{"formula": "Th2OsZn", "sg": "P21/m", "xc": "r²SCAN", "spectral width of the hyperbolic regime [eV]": 0.00, "average interband contribution to Im(ε) in the 800–2500 nm range": 53}
{"formula": "Ho5In3", "sg": "I4/mcm", "xc": "r²SCAN", "spectral width of the hyperbolic regime [eV]": 0.00, "average interband contribution to Im(ε) in the 800–2500 nm range": 35}